Au₂In₂Sb in P3m1, 3 GPa by HSE => calculated band gap 0.0 eV